| Compound | Symmetry | Case | Theory | Remark | Result |
|---|---|---|---|---|---|
| BaMg3Zn2 | P6/mmm, No. 191 | - | r2SCAN | - | R at λ = 450 nm 70 %; R at λ = 550 nm 68 %; R at λ = 633 nm 72 %; R at λ = 650 nm 73 % |
| film of InP(110) [F-43m] on CoAl2O4(110) [Fd-3m] | - | - | r2SCAN+rVV10 with HSE06 band edges | - | VBM of InP relative to CoAl2O4 1.61 eV; CBM of InP relative to CoAl2O4 -2.09 eV |
| BTe3O3F15 | P6_3/m, No. 176 | (0001)-plane biaxial strain: -3% | rVV10 | - | theoretical energy band gap 3.44 eV |
| Ni5Ir | C2/m, No. 12 | - | r2SCAN | - | d(log moment)/d(log volume) 0.68; bulk modulus under hydrostatic loading 237 GPa |
| CsHfCl14 | P1, No. 1 | - | r2SCAN+rVV10 | - | energy above the convex hull 77 meV atom⁻¹; cohesive energy 2.67 eV atom⁻¹; ρ_calc 2.77 g/cc; spin-orbit-corrected formation energy per atom -1.057 eV atom⁻¹ |
| Li2GaAlTe4 | I-4, No. 82 | - | r2SCAN+rVV10 | - | effective mass of electrons 0.55 m_0 |
| LaCu2 | P6/mmm, No. 191 | - | r2SCAN | - | S11 + S12 at 0 K 8.01 1/TPa; 0 K compliance matrix element S13 -4.89 1/TPa; 0 K compliance matrix element S33 18.0 1/TPa |
| MgIr4 | I4/m, No. 87 | - | r2SCAN | - | orbital-resolved DOS at EF for Ir 5d (eV⁻¹ per Ir atom) 0.64 |
| AlB2 | P6/mmm, No. 191 | B vacancy diffusion, path: the easiest | r2SCAN on a learned potential's paths | - | activation energy for migration 1.92 eV |
| Cr2VO5 | I4_1/amd, No. 141 | T/K = 600 | r2SCAN+U | - | frequency at which the normalised accumulated lattice thermal conductivity reaches 50% 105 cm-1; frequency at which the normalised accumulated lattice thermal conductivity reaches 90% 297 cm-1 |
| TiV3 | P4/mmm, No. 123 | - | MACE-MPA-0 (machine-learned potential) | - | C11 146.0 GPa; C12 130.9 GPa; C13 108.7 GPa; C33 181.4 GPa; C44 -0.80 GPa |
| Ta2NiS5 | Cmcm, No. 63 | - | revPBE+D3 | - | formation energy -0.96 eV atom⁻¹ |
| Rb3NaSi4 | P2_1/c, No. 14 | - | r2SCAN | - | energy above the convex hull 0.0 meV atom⁻¹; cohesive energy 2.87 eV atom⁻¹; ρ_calc 2.44 g/cc |
| Ag(111) [Fm-3m]/GeAsSe(001) [Pnna] Schottky contact | - | - | r2SCAN+rVV10 with HSE06 band edges | this method failed a lab check: a barrier's change between two metals on one substrate | n-type Schottky barrier height 0.541 eV; p-type Schottky barrier height 1.74 eV |
| La2CoRhGe4 | Amm2 | - | r2SCAN | - | ħω_p 2.71 eV; square root of the mean-square Fermi velocity 3.71 ×10⁵ m/s; resistivity–mean free path product (ρλ) 27.8 ×10⁻¹⁶ Ω m²; lowest plasma frequency ωp 1.72 eV; largest intraband plasma frequency 3.44 eV; resistivity × MFP along the best axis 18.8 ×10⁻¹⁶ Ω m² |
| NiZnBi | P2_1/m, No. 11 | - | r2SCAN | - | N(EF) with SOC 0.34 per eV per atom |